Q: What does r2SCAN give for Ni4SrSi (space group Cmcm)?
A: The unit cell volume is 358.8 Å³ and the number of formula units Z is 4.

Q: What does r2SCAN give for Fe3Y2Si5 (space group P4/mnc)?
A: The unit cell volume is 584.4 Å³ and the number of formula units Z is 4.

Task: estimate the MACE-MPA-0 (machine-learned potential) result for ilmenite TiCoO3.
Answer: unit cell volume (hexagonal axes) 319.6 Å³ and number of atoms in the cell 30

Task: estimate the r2SCAN result for Zn3B7O13Cl (space group R3c).
Answer: unit cell volume (hexagonal axes, Z = 6) 1322 Å³

Task: estimate the r²SCAN+rVV10 result for C6H5N3O4 (space group P-1).
Answer: unit cell volume (72 atoms) 695.5 Å³

Q: What does r2SCAN give for Pd13In9 (space group C2/m)?
A: The unit cell volume (Z = 2) is 766.5 Å³ and the volume per atom is 17.42 Å³.

Q: What does r2SCAN give for CrRb3O4F (space group I4/mcm)?
A: The unit cell volume is 676.1 Å³ and the number of formula units Z is 4.

Q: What does PBE give for CoGa2 (space group P4/mmm)?
A: The unit cell volume (Z = 1) is 44.03 Å³ and the volume per atom is 14.68 Å³.